Task: estimate the DFT (PBE) result for perovskite LaScO3.
Answer: volume of the conventional unit cell (20 atoms) 271.0 Å³

Q: What does PET-OMat-S (machine-learned potential) give for AgNi2IO6 (R3, #146) (remark: not the ground state)?
A: The unit cell volume (hexagonal axes) is 358.9 Å³ and the number of formula units Z is 3.

Q: What does SOGGA give for Sc2CoAg (P4/mmm, #123)?
A: The unit-cell volume is 67.51 Å³ and the number of formula units Z is 1.

Q: What does r2SCAN meta-GGA give for Ni2TeSe (R3m, #160)?
A: The volume of the conventional unit cell (hexagonal axes) is 241.9 Å³ and the number of formula units Z is 3.

Q: What does DFT (PBE) give for LaPdCd2 (Cmcm, #63)?
A: The unit cell volume (Z = 4) is 380.3 Å³.

Q: What does r2SCAN+rVV10 give for Cs2GaBTe5 (P-1, #2)?
A: The unit-cell volume (18 atoms) is 681.5 Å³ and the volume per atom is 37.86 Å³.

Task: estimate the PET-OMAD-S (machine-learned potential) result for YNi4B (P6/mmm, #191).
Answer: unit cell volume 143.8 Å³ and number of atoms in the cell 12

Q: What does r2SCAN meta-GGA give for YHf2TaN4 (P63/mmc)?
A: The unit cell volume (Z = 2) is 190.6 Å³.

Q: What does HSE06 hybrid DFT give for LaRh3Al2 (P6/mmm, #191)?
A: The volume of the unit cell (Z = 1) is 103.5 Å³.

Q: What does SevenNet-l3i5 (machine-learned potential) give for Ga2Al3NP4 (R3m)?
A: The cell volume (hexagonal axes) is 554.6 Å³ and the number of formula units Z is 3.

Q: What does r2SCAN+U give for orthorhombic Fe2Mo3O12?
A: The volume of the unit cell (68 atoms) is 1127 Å³.

Q: What does rev-vdW-DF2 give for NbMo3Se8 (Imm2)?
A: The conventional cell volume is 513.2 Å³, the number of atoms in the cell is 24 and the volume per atom is 21.38 Å³.

Task: estimate the CHGNet 0.3.0 (machine-learned potential) result for TiTa2Nb3 (P4/mmm, #123).
Answer: conventional cell volume 109.1 Å³, number of formula units Z 1 and volume per atom 18.19 Å³

Task: estimate the BEEF-vdW result for Nb2GaC MAX phase.
Answer: unit cell volume 117.0 Å³ and number of formula units Z 2

Q: What does r2SCAN meta-GGA give for Cr2MnSb3 (P63/mcm, #193)?
A: The volume of the conventional unit cell is 257.2 Å³ and the number of atoms in the cell is 12.

Q: What does DFT-LDA give for Hg2STe (R3m, #160)?
A: The volume of the conventional unit cell (hexagonal axes) is 696.7 Å³ and the number of formula units Z is 6.